Computed values

Crystal	Functional	Result
AgInTe₂(001) covered by BAs(100)	r2SCAN+rVV10 with HSE06 band edges	valence band offset of BAs with respect to AgInTe₂ 0.691 eV; conduction band offset of BAs with respect to AgInTe₂ 1.65 eV
Ta₂O₅(100) covered by ScAl₃C₃(0001)	r2SCAN+rVV10 with HSE06 band edges	valence band offset of ScAl₃C₃ with respect to Ta₂O₅ 4.80 eV; conduction band offset of ScAl₃C₃ with respect to Ta₂O₅ 0.84 eV
SnNb₂O₆(100) covered by WSe₂(0001)	r2SCAN+rVV10 with HSE06 band edges	valence band offset of WSe₂ with respect to SnNb₂O₆ 0.56 eV; conduction band offset of WSe₂ with respect to SnNb₂O₆ -0.51 eV
Ga₄GeO₈(201̄) covered by PbSe(111)	r2SCAN+rVV10 with HSE06 band edges	valence band offset of PbSe with respect to Ga₄GeO₈ 4.62 eV; conduction band offset of PbSe with respect to Ga₄GeO₈ 0.683 eV